* EuGdAl3O7 in P2_1: HSE06 hybrid DFT calculated bandgap 2.00 eV
* RbCdBr3 in Pnma: r2SCAN+rVV10 electron effective mass m* 0.36 m0